Simulation summary

* AcRuOsSi2 (I-4m2): DFT (r2SCAN) real part of the dielectric constant at a wavelength of 633 nm 7.6, ε″(633 nm) 13